First-principles data

At the r2SCAN+rVV10 level, SnP<sub>2</sub>Se<sub>3</sub>S<sub>3</sub> [R3, rhombohedral] shows a gap slope with pressure of 33.1 meV/GPa, a computed gap slope with log volume of -0.66 eV, a computed least direct gap slope with log volume of 0.14 eV and a hydrostatic bulk modulus of 20.0 GPa.